First-principles data

the study of a defect (r²SCAN, along one configuration coordinate) run on tetragonal Li6Cu4Zn4BeSi5S20 in I-4, copper-site nickel (Ni_{Cu}) finished: room-temperature width of the acceptor's emission band = 0.31 eV, defect's Huang-Rhys factor = 6.2